Calculated properties

Q: What does PBEsol give for GdScS3 [Pnma]?
A: The formation enthalpy is -2.07 eV/atom.

Q: What does r²SCAN+rVV10 give for rhombohedral SbSCl9 [R-3m, No. 166]?
A: The formation enthalpy is -0.69 eV/atom.

Task: estimate the r²SCAN+rVV10 result for orthorhombic La2SnS5 [Pbam, No. 55].
Answer: formation enthalpy -1.82 eV/atom

Q: What does r2SCAN give for Ba2RuCuGa6 [R-3m]?
A: The formation enthalpy is -0.40 eV/atom.

Task: estimate the r2SCAN result for hexagonal ThOsAlH2 [P6_3/mmc, No. 194].
Answer: formation enthalpy -0.53 eV/atom

Q: What does PET-OMAD-S (machine-learned potential) give for RbTlGeCl5Br [Imm2]?
A: The formation enthalpy is -1.17 eV/atom.

Task: estimate the HSE06 result for Zr4Fe4AlGa [C2/m].
Answer: formation enthalpy 0.19 eV/atom

Task: estimate the r²SCAN+rVV10 result for NaTl2ScI6 [R3].
Answer: formation enthalpy -1.12 eV/atom